Formula & Symmetry & Method & Result \\
\hline
hexagonal Bi$_2$Ta$_3$Se$_6$ & P6$_3$/mcm & r²SCAN+rVV10 & bare conduction-electron plasma energy E$_p$ 2.36 eV; lowest plasmon energy 19.60 eV; α$_s$ (opaque sample) 61 %; fraction of daylight transmitted by a 10-nm-thick film 40 %; width of the hyperbolic frequency range 0.00 eV; interband ε$_2$ averaged over 800–2500 nm 9.7 \\
orthorhombic Ta$_4$Ir$_5$Al & Pmmm & r²SCAN & bare conduction-electron plasma energy E$_p$ 5.95 eV; minimum unscreened plasma energy over polarizations 3.28 eV; lowest plasmon energy 15.69 eV; α$_s$ (opaque sample) 40 %; fraction of daylight transmitted by a 10-nm-thick film 20 %; width of the hyperbolic frequency range 0.00 eV \\
TiVW & P4/nmm & r²SCAN & bare conduction-electron plasma energy E$_p$ 4.92 eV; minimum unscreened plasma energy over polarizations 2.26 eV; lowest plasmon energy 15.30 eV; plasmonic figure of merit −ε′/ε″ at 633 nm 0.10; α$_s$ (opaque sample) 37 %; fraction of daylight transmitted by a 10-nm-thick film 21 % \\
rhombohedral NiPt$_2$Ag & R$\bar{3}$m & r²SCAN & bare conduction-electron plasma energy E$_p$ 6.99 eV; minimum unscreened plasma energy over polarizations 5.48 eV; lowest plasmon energy 22.83 eV; plasmonic figure of merit −ε′/ε″ at 633 nm 0.65; α$_s$ (opaque sample) 29 %; fraction of daylight transmitted by a 10-nm-thick film 27 % \\
orthorhombic PdPt$_5$Ga$_2$ & Pbam & r²SCAN & bare conduction-electron plasma energy E$_p$ 3.93 eV; minimum unscreened plasma energy over polarizations 3.69 eV; lowest plasmon energy 21.11 eV; α$_s$ (opaque sample) 41 %; fraction of daylight transmitted by a 10-nm-thick film 10 %; width of the hyperbolic frequency range 0.00 eV \\
tetragonal CuGe$_2$Te$_4$ & P$\bar{4}$2m & r²SCAN+rVV10 & bare conduction-electron plasma energy E$_p$ 3.26 eV; lowest plasmon energy 0.81 eV; width of the transparent window on the high-energy side of the plasmon 0.00 eV; α$_s$ (opaque sample) 61 %; fraction of daylight transmitted by a 10-nm-thick film 38 %; width of the hyperbolic frequency range 0.00 eV \\
orthorhombic Pd$_6$Au$_5$Ge & Immm & r²SCAN & bare conduction-electron plasma energy E$_p$ 5.01 eV; minimum unscreened plasma energy over polarizations 4.82 eV; plasmonic figure of merit −ε′/ε″ at 633 nm 0.48; α$_s$ (opaque sample) 36 %; fraction of daylight transmitted by a 10-nm-thick film 28 %; width of the hyperbolic frequency range 0.00 eV \\
tetragonal IrPd$_2$Pt & P4mm & r²SCAN & bare conduction-electron plasma energy E$_p$ 6.02 eV; minimum unscreened plasma energy over polarizations 5.57 eV; plasmonic figure of merit −ε′/ε″ at 633 nm 1.0; α$_s$ (opaque sample) 20 %; fraction of daylight transmitted by a 10-nm-thick film 15 %; width of the hyperbolic frequency range 0.00 eV \\
orthorhombic ScMg$_5$Au$_6$ & Immm & r²SCAN & bare conduction-electron plasma energy E$_p$ 6.18 eV; minimum unscreened plasma energy over polarizations 5.64 eV; lowest plasmon energy 8.87 eV; plasmonic figure of merit −ε′/ε″ at 633 nm 1.5; α$_s$ (opaque sample) 19 %; fraction of daylight transmitted by a 10-nm-thick film 28 % \\
orthorhombic Zr$_6$NbZn & Fmmm & r²SCAN & bare conduction-electron plasma energy E$_p$ 3.71 eV; minimum unscreened plasma energy over polarizations 3.05 eV; lowest plasmon energy 16.81 eV; plasmonic figure of merit −ε′/ε″ at 633 nm 0.33; α$_s$ (opaque sample) 34 %; fraction of daylight transmitted by a 10-nm-thick film 20 % \\
tetragonal Y$_2$Ni$_3$IrSi$_4$ & P$\bar{4}$m2 & r²SCAN & bare conduction-electron plasma energy E$_p$ 4.53 eV; minimum unscreened plasma energy over polarizations 3.79 eV; lowest plasmon energy 18.22 eV; plasmonic figure of merit −ε′/ε″ at 633 nm 0.04; α$_s$ (opaque sample) 45 %; fraction of daylight transmitted by a 10-nm-thick film 30 % \\
orthorhombic NiAg$_2$Zn$_3$ & Cmmm & r²SCAN & bare conduction-electron plasma energy E$_p$ 7.56 eV; minimum unscreened plasma energy over polarizations 7.40 eV; lowest plasmon energy 11.21 eV; plasmonic figure of merit −ε′/ε″ at 633 nm 0.96; α$_s$ (opaque sample) 27 %; fraction of daylight transmitted by a 10-nm-thick film 40 % \\
tetragonal Zr$_5$MoZn$_4$ & P4/mmm & r²SCAN & bare conduction-electron plasma energy E$_p$ 3.06 eV; minimum unscreened plasma energy over polarizations 2.12 eV; lowest plasmon energy 15.51 eV; α$_s$ (opaque sample) 44 %; fraction of daylight transmitted by a 10-nm-thick film 21 %; width of the hyperbolic frequency range 0.00 eV \\
orthorhombic Ca$_2$Pt$_2$Cd & Immm & r²SCAN & bare conduction-electron plasma energy E$_p$ 5.05 eV; minimum unscreened plasma energy over polarizations 4.22 eV; lowest plasmon energy 10.22 eV; α$_s$ (opaque sample) 45 %; fraction of daylight transmitted by a 10-nm-thick film 35 %; width of the hyperbolic frequency range 0.00 eV \\
hexagonal Nb$_4$GaC$_3$ & P6$_3$/mmc & r²SCAN & bare conduction-electron plasma energy E$_p$ 3.48 eV; minimum unscreened plasma energy over polarizations 2.69 eV; α$_s$ (opaque sample) 44 %; fraction of daylight transmitted by a 10-nm-thick film 14 %; interband ε$_2$ averaged over 800–2500 nm 21 \\
rhombohedral CaAu$_4$Zn$_2$Al & R$\bar{3}$m & r²SCAN & bare conduction-electron plasma energy E$_p$ 6.63 eV; minimum unscreened plasma energy over polarizations 5.20 eV; lowest plasmon energy 11.58 eV; plasmonic figure of merit −ε′/ε″ at 633 nm 0.79; α$_s$ (opaque sample) 25 %; fraction of daylight transmitted by a 10-nm-thick film 24 % \\
monoclinic BaPt$_2$Sb$_2$ & C2/m & r²SCAN & bare conduction-electron plasma energy E$_p$ 4.08 eV; minimum unscreened plasma energy over polarizations 2.42 eV; lowest plasmon energy 12.77 eV; plasmonic figure of merit −ε′/ε″ at 633 nm 0.20; α$_s$ (opaque sample) 45 %; fraction of daylight transmitted by a 10-nm-thick film 40 % \\
cubic Hf$_2$Pd & Fd$\bar{3}$m & r²SCAN & bare conduction-electron plasma energy E$_p$ 1.83 eV; lowest plasmon energy 15.15 eV; α$_s$ (opaque sample) 48 %; fraction of daylight transmitted by a 10-nm-thick film 25 %; interband ε$_2$ averaged over 800–2500 nm 36 \\
cubic VMnRuSi & F$\bar{4}$3m & r²SCAN & bare conduction-electron plasma energy E$_p$ 1.99 eV; lowest plasmon energy 10.36 eV; interband threshold energy E$_{ib}$ 0.85 eV; α$_s$ (opaque sample) 41 %; fraction of daylight transmitted by a 10-nm-thick film 7 %; interband ε$_2$ averaged over 800–2500 nm 5.3 \\
tetragonal Ti$_4$VCo$_5$ & P4/mmm & r²SCAN & bare conduction-electron plasma energy E$_p$ 3.89 eV; minimum unscreened plasma energy over polarizations 3.52 eV; lowest plasmon energy 15.93 eV; α$_s$ (opaque sample) 48 %; fraction of daylight transmitted by a 10-nm-thick film 19 %; width of the hyperbolic frequency range 0.00 eV \\
monoclinic Ba$_3$Ni$_2$Zn$_4$ & C2/m & r²SCAN & bare conduction-electron plasma energy E$_p$ 3.08 eV; minimum unscreened plasma energy over polarizations 2.20 eV; lowest plasmon energy 9.59 eV; plasmonic figure of merit −ε′/ε″ at 633 nm 0.48; α$_s$ (opaque sample) 39 %; fraction of daylight transmitted by a 10-nm-thick film 34 % \\
orthorhombic NbW$_4$Mo$_3$ & Pmmm & r²SCAN & bare conduction-electron plasma energy E$_p$ 7.21 eV; lowest plasmon energy 12.41 eV; plasmonic figure of merit −ε′/ε″ at 633 nm 0.04; α$_s$ (opaque sample) 36 %; fraction of daylight transmitted by a 10-nm-thick film 17 %; width of the hyperbolic frequency range 0.00 eV \\
tetragonal SrRhPtGe$_2$ & I$\bar{4}$m2 & r²SCAN & bare conduction-electron plasma energy E$_p$ 3.97 eV; minimum unscreened plasma energy over polarizations 3.80 eV; lowest plasmon energy 14.17 eV; plasmonic figure of merit −ε′/ε″ at 633 nm 0.07; α$_s$ (opaque sample) 47 %; fraction of daylight transmitted by a 10-nm-thick film 35 % \\
hexagonal Sr$_2$Rh$_2$Br & P6$_3$/mmc & r²SCAN+rVV10 & bare conduction-electron plasma energy E$_p$ 2.16 eV; minimum unscreened plasma energy over polarizations 0.36 eV; lowest plasmon energy 9.25 eV; α$_s$ (opaque sample) 60 %; fraction of daylight transmitted by a 10-nm-thick film 43 %; width of the hyperbolic frequency range 0.00 eV \\
Zr3RhGa3Ge2 & P-62m & r²SCAN & bare conduction-electron plasma energy E$_p$ 2.87 eV; minimum unscreened plasma energy over polarizations 2.26 eV; lowest plasmon energy 16.85 eV; α$_s$ (opaque sample) 46 %; fraction of daylight transmitted by a 10-nm-thick film 23 %; width of the hyperbolic frequency range 0.00 eV \\
V2CuZn & Pmma & r²SCAN & bare conduction-electron plasma energy E$_p$ 5.21 eV; minimum unscreened plasma energy over polarizations 4.23 eV; lowest plasmon energy 15.27 eV; plasmonic figure of merit −ε′/ε″ at 633 nm 0.03; α$_s$ (opaque sample) 37 %; fraction of daylight transmitted by a 10-nm-thick film 21 % \\
tetragonal Ni$_3$RhPt$_4$ & I4/mmm & r²SCAN & bare conduction-electron plasma energy E$_p$ 5.63 eV; minimum unscreened plasma energy over polarizations 5.07 eV; lowest plasmon energy 22.55 eV; plasmonic figure of merit −ε′/ε″ at 633 nm 0.74; α$_s$ (opaque sample) 25 %; fraction of daylight transmitted by a 10-nm-thick film 17 % \\
tetragonal Mg$_3$Rh$_2$Ag & P4/mmm & r²SCAN & bare conduction-electron plasma energy E$_p$ 5.21 eV; lowest plasmon energy 14.51 eV; plasmonic figure of merit −ε′/ε″ at 633 nm 0.83; α$_s$ (opaque sample) 33 %; fraction of daylight transmitted by a 10-nm-thick film 32 %; width of the hyperbolic frequency range 0.00 eV \\
monoclinic Cu$_2$Ni$_3$Se$_8$ & C2/m & r²SCAN & bare conduction-electron plasma energy E$_p$ 2.87 eV; minimum unscreened plasma energy over polarizations 2.29 eV; lowest plasmon energy 20.02 eV; plasmonic figure of merit −ε′/ε″ at 633 nm 0.27; α$_s$ (opaque sample) 41 %; fraction of daylight transmitted by a 10-nm-thick film 27 % \\
tetragonal Au$_6$InSn & I4/mmm & r²SCAN & bare conduction-electron plasma energy E$_p$ 7.07 eV; minimum unscreened plasma energy over polarizations 6.88 eV; lowest plasmon energy 9.98 eV; plasmonic figure of merit −ε′/ε″ at 633 nm 1.1; α$_s$ (opaque sample) 26 %; fraction of daylight transmitted by a 10-nm-thick film 27 % \\
Mg2Rh3As & R-3m & r²SCAN & bare conduction-electron plasma energy E$_p$ 3.80 eV; minimum unscreened plasma energy over polarizations 2.89 eV; lowest plasmon energy 15.19 eV; plasmonic figure of merit −ε′/ε″ at 633 nm 0.21; α$_s$ (opaque sample) 38 %; fraction of daylight transmitted by a 10-nm-thick film 20 % \\
hexagonal ordered Zr$_2$Ga$_{0.5}$Al$_{0.5}$C & P$\bar{6}$m2 & r²SCAN & bare conduction-electron plasma energy E$_p$ 3.88 eV; minimum unscreened plasma energy over polarizations 1.82 eV; lowest plasmon energy 16.52 eV; α$_s$ (opaque sample) 49 %; fraction of daylight transmitted by a 10-nm-thick film 31 %; width of the hyperbolic frequency range 0.00 eV \\